Ba2Sr4Ca in C2/m, monoclinic; r2SCAN meta-GGA; magnetic moment: 0.00 μB/formula unit
FeZnTi2O6 in R3, rhombohedral; r2SCAN meta-GGA (remark: another spin order may be lower); magnetic moment: 4.0 μB/formula unit
Na5Mn6As6 in Cmm2, orthorhombic; DFT (PBE); magnetic moment: 0.00 μB/formula unit
TiReTc2 in P4/mmm, tetragonal; DFT (PBE); magnetic moment: 0.00 μB/formula unit
CdRhF6 in R-3; r2SCAN meta-GGA; magnetic moment: 1.00 μB/formula unit
MgZrF6 in R-3; r2SCAN meta-GGA; magnetic moment: 0.00 μB/formula unit
Ti3MoTe3O2F16 in P1; r2SCAN+rVV10; magnetic moment: 0.00 μB/formula unit
Co4CuIn3 in P4/mmm, tetragonal; PBEsol+SOC (remark: another spin order may be lower); magnetic moment: 1.42 μB/formula unit
CaReH8 in Cm, monoclinic; r2SCAN meta-GGA; magnetic moment: 0.00 μB/formula unit
tetragonal Y2Ge2O7; r2SCAN0; magnetic moment: 0.00 μB/formula unit
Lu2O2Se in I4/mmm; r2SCAN meta-GGA; magnetic moment: 0.00 μB/formula unit
MnCN2 in R-3m, rhombohedral; r2SCAN meta-GGA; magnetic moment: 0.00 μB/formula unit